Simulation summary

Compound, Space group, Theory, "Optical dielectric constant (real part, 633 nm)", Imaginary relative permittivity (2nk) at 633 nm
monoclinic Ag5Sn, C2, r2SCAN, -18, 14
tetragonal Y2ScIn9, P4/mmm, r2SCAN, -18, 30
tetragonal Mg4Pd5Ga, P4/mmm, r2SCAN, -9.7, 8.0
PdTe2, Pnnm, r²SCAN+rVV10, -6.8, 15
orthorhombic ZnInSnSe4, Imma, r²SCAN+rVV10, 9.4, 2.3
rhombohedral CoAuGe2, R-3m, r2SCAN, 11, 18
tetragonal Ba2PdAu3In4, P-4m2, r2SCAN, -15, 15
orthorhombic TiNiRhAu, Pmmm, r2SCAN, 11, 52
orthorhombic Ag2Au3In, Cmmm, r2SCAN, -16, 9.4
rock-salt europium monosulfide, -, r²SCAN+rVV10, 2.8, 2.7
tetragonal CaMg4Pt2, P4_2/mnm, r2SCAN, -12, 16
rhombohedral Ac2IrTe, R-3m, r²SCAN+rVV10, 8.2, 12
orthorhombic Sc2TiRh3, Cmmm, r2SCAN, -1.2, 13
cubic Rh2NiGa, Fm-3m, r2SCAN, -4.7, 38
tetragonal Ca2Pt4ZnSb3, P-4m2, r2SCAN, -3.5, 11
cubic Ni2Pd, Fd-3m, r2SCAN, -5.4, 22